Simulation summary

Q: What does DFT-PBEsol give for Sr4IrAu [P4/mmm]?
A: The electronic DOS in a window of about ±0.4 eV centered on the Fermi energy is 0.365 states/eV per atom.

Q: What does r²SCAN+SOC give for a neutral Mg-on-Ca antisite in CaMgAu2 [P4/mmm] (32-atom cell)?
A: The electronic DOS in a window of about ±0.4 eV centered on the Fermi energy is 0.362 states/eV per atom.

Task: estimate the DFT-HSE06 result for FeSi2 [P4/mmm].
Answer: electronic DOS in a window of about ±0.4 eV centered on the Fermi energy 0.272 states/eV per atom

Task: estimate the DFT-r2SCAN result for GaIr₂Ca₃ [R3̄c].
Answer: electronic DOS in a window of about ±0.4 eV centered on the Fermi energy 0.488 states/eV per atom

Q: What does BEEF-vdW give for the point defect Ga_Al in Al₂Ru₃Nb [P4/mmm] (substituted fraction x = 1/8)?
A: The electronic DOS in a window of about ±0.4 eV centered on the Fermi energy is 0.467 states/eV per atom.

Task: estimate the DFT-r2SCAN result for the point defect Sr_Hf (13-fold site) in Hf₅Te₄ [I4/m] (substituted fraction x = 1/15).
Answer: electronic DOS in a window of about ±0.4 eV centered on the Fermi energy 0.602 states/eV per atom

Task: estimate the DFT-r2SCAN result for Au3Zn7Cu [Cm].
Answer: electronic DOS in a window of about ±0.4 eV centered on the Fermi energy 0.209 states/eV per atom and Au₃Cu₈–Au₃Zn₈ mixing energy (C2/m endmembers as reference) -29.17 meV per atom

Q: What does rVV10 give for the point defect Cl_I in TcNa₂I₆ [R3̄] (substituted fraction x = 1/24)?
A: The electronic DOS in a window of about ±0.4 eV centered on the Fermi energy is 0.841 states/eV per atom.